Formula  Space group  Case  Method  Remark  Result  experiment
monoclinic Ge2Ta2O8(SO4)  Cc  -  r²SCAN  -  electron effective mass me* at 11° to [10−1] 8.0 m₀; electron effective mass me* at 22° to [101] 8.5 m₀; effective mass of electrons along the crystallographic b axis 11 m₀  -
CrSi4P4  P1  -  r²SCAN  -  electric field gradient Vzz at Cr 1.33 ×10²¹ V/m²; EFG asymmetry (Cr) 0.48; Cr quadrupolar coupling magnitude 4.84 MHz; highest NQR transition frequency for Cr 2.51 MHz  -
Sb(0001) on Si(100), fit 4  -  -  r2SCAN+rVV10 with HSE06 band edges  this method failed a lab check: a barrier's change between two metals on one substrate  electron Schottky barrier 0.420 eV; hole Schottky barrier 0.695 eV  Sb on Si: Schottky barrier for electrons 0.3 eV (100 to 200 K, n-type, polycrystalline contact, (111) and (100) faces, C-V), Schottky barrier for holes 0.73 eV (p-type, polycrystalline contact)
orthorhombic LaMg3In2  Immm  -  r²SCAN  -  enthalpy of formation -0.34 eV per atom  -
rhombohedral AlMo4S8  R3m  -  r2SCAN shifted to the HSE06 gap  -  computed energy difference ΔE (absorption onset minus band gap) 0.11 eV; direct absorption edge (α = 10 μm⁻¹) 1.35 eV; absorption coefficient at 589 nm from direct transitions 9.5 per μm; η_max of an ideal 0.5 μm thick solar cell (direct transitions only) 21.3 %  -
orthorhombic LaAsS3 (010) surface  Pna2_1  S termination above 2 S, from the bulk band edges  r²SCAN  -  E_vac − E_VBM 4.64 eV  -
hexagonal Cu2InGa2  P6_3/mmc  -  r²SCAN  -  real dielectric function ε1(633 nm) -20; dielectric loss factor ε″ at 633 nm wavelength 29  -
tetragonal SrLaFeO4  I4mm  -  r2SCAN+U  -  dNN(Fe–O) 1.95 Å; dNN(La–O) 2.37 Å; dNN(Sr–O) 2.41 Å  -